Simulation summary

* monoclinic Rb2PbSe2 (P2_1/c, #14): a learned potential, harmonic, on a structure that the potential relaxed and DFT didn't first phononic band gap edge ratio from a machine-learned interatomic potential (upper/lower, 1 when there is no gap) 1.08, MLIP zero-point energy E_ZPE 16.2 meV/atom, vibrational entropy at 298 K by a learned potential 255.0 J/(mol K)
* BaLa5Ir3 (Pnma): PET-OMat, harmonic, on a structure that the potential relaxed and DFT didn't first phononic band gap edge ratio from a machine-learned interatomic potential (upper/lower, 1 when there is no gap) 1, MLIP zero-point energy E_ZPE 15.4 meV/atom, vibrational entropy at 298 K by a learned potential 454.5 J/(mol K)